DFT results

Q: What does r²SCAN+rVV10 give for Bi4Po3Se3 in Cm, #8?
A: The states at Fermi level with spin-orbit coupling is 0.04 per eV per atom.

Q: What does r2SCAN give for V4Mn2Fe3 in P-3m1, #164?
A: The permittivity at 633 nm (ε1) is 4.1 and the permittivity at 633 nm (ε2) is 21.